First-principles data

r2SCAN+SOC run on tetragonal Ta5W3 [No. 123] finished: unit cell volume = 136.9 Å³, number of formula units Z = 1, volume per atom = 17.11 Å³
GGA-PBEsol run on Sn3GeSi6 [R3m] finished: unit cell volume (hexagonal axes) = 729.4 Å³, number of formula units Z = 3
GGA-PBEsol run on ZrInTe [I4/mmm] finished: unit cell volume (Z = 4) = 279.2 Å³, volume per atom = 23.27 Å³
r²SCAN run on cubic Mn2TiGe [No. 225] finished: unit cell volume = 224.2 Å³, number of atoms in the cell = 16
r2SCANh run on monoclinic Zn16Hf7VO32 [No. 12] finished: unit cell volume = 1396 Å³, number of formula units Z = 2
r²SCAN run on tetragonal Cu2Au5In [No. 139] finished: unit cell volume (16 atoms) = 265.1 Å³
PET-MAD-S 1.6 (machine-learned potential) run on rhombohedral Zn6Bi3As [No. 166] finished: unit cell volume (hexagonal axes, 30 atoms) = 758.4 Å³
r²SCAN run on tetragonal Ce2Pd2Pb [No. 127] finished: unit cell volume = 233.7 Å³, number of atoms in the cell = 10
r2SCAN+rVV10 run on monoclinic LiNi4CoO6 [No. 12] finished: unit cell volume = 206.6 Å³, number of atoms in the cell = 24, volume per atom = 8.610 Å³
MACE-MPA-0 (machine-learned potential) run on tetragonal LaMn2Ge2 [No. 139] finished: unit cell volume (Z = 2) = 186.8 Å³, volume per atom = 18.68 Å³
GGA-PBEsol run on cubic MgSc2Ag [No. 225] finished: unit cell volume (Z = 4) = 330.5 Å³
r2SCAN+D3(BJ)-ATM run on monoclinic Lu2BiSbO8 [No. 5] finished: unit cell volume (24 atoms) = 294.2 Å³, volume per atom = 12.26 Å³
MEAM (force field) run on dhcp Pd [No. 194] finished: unit cell volume (4 atoms) = 58.87 Å³, volume per atom = 14.72 Å³
r²SCAN run on rocksaline MgWN2 finished: unit cell volume (Z = 2) = 77.44 Å³
r2SCAN+rVV10 run on trigonal NaTlPaCl6 [No. 163] finished: unit cell volume (18 atoms) = 569.9 Å³
r2SCAN+D3(BJ) run on orthorhombic ZnScGaO4 [No. 74] finished: unit cell volume (Z = 4) = 307.9 Å³
GGA-PBE run on Na2TaNbO6 [R3] finished: unit cell volume (hexagonal axes, 30 atoms) = 399.3 Å³
r²SCAN run on tetragonal HfCoPt2 [No. 123] finished: unit cell volume (4 atoms) = 60.56 Å³, volume per atom = 15.14 Å³
GGA-PBEsol run on Ba4N2HCl [R-3m] finished: unit cell volume (hexagonal axes, 24 atoms) = 596.1 Å³
r2SCAN+rVV10 run on monoclinic MoAl31Bi16P16 [No. 5] finished: unit cell volume (128 atoms) = 3250 Å³
r2SCAN+SOC run on orthorhombic VW3 [No. 71] finished: unit cell volume (Z = 2) = 121.8 Å³
GGA-PBEsol run on trigonal Ti3Ta2NbC6 [No. 156] finished: unit cell volume (12 atoms) = 125.6 Å³
PET-OMat-S (machine-learned potential) run on monoclinic ZnHg3Cd4Te8 [No. 5] finished: unit cell volume = 1141 Å³, number of atoms in the cell = 32
MACE-MPA-0 (machine-learned potential) run on tetragonal Nb10FeRe [No. 139] finished: unit cell volume = 416.5 Å³, number of atoms in the cell = 24